Within PET-OMAD-S (machine-learned potential), A15 V3Ir in Pm-3n is found to have a B_0 of 235 GPa. Br8CdSnTh in I-4 was studied in optB86b-vdW, where its net spin moment equals 0.0 μ_B/atom. GeHfO8SiSn in Imm2 was studied in SevenNet-l3i5 (machine-learned potential), where its mean atomic volume equals 11 Å^3/atom. Within PBEsol, Ba3SiSn3Sr in Pmm2 is found to have a mean atomic volume of 35 Å^3/atom. Within r²SCAN, Ca2ErH3 in P3m1 is found to have a mean atomic volume of 19 Å^3/atom. Cu4GdIn in F-43m was studied in r²SCAN, where its density ρ equals 9.34 g/cm3, its cohesive energy equals 3.94 eV/atom and its N(E_F) equals 0.03 per eV per atom. Within rSCAN, Sr2PbSnO6 in Fm-3m (remark: doubtful: it includes the strain energy of another functional's geometry) is found to have an enthalpy of formation of -2.2 eV/atom. F3KPb in R3c was studied in HSE06+D3, where its mean atomic volume equals 19 Å^3/atom.